DFT results

Calculations on W2SO5 (P4mm) with PBEsol (remark: doubtful: it relaxed to a cell whose proportions differ from the given one's by over 8%) yield a unit-cell volume (8 atoms) of 140.8 Å³.

Calculations on Zr3TlC2S2 (R-3m) with r²SCAN yield a unit-cell volume (hexagonal axes, 24 atoms) of 420.2 Å³ and a volume per atom of 17.51 Å³.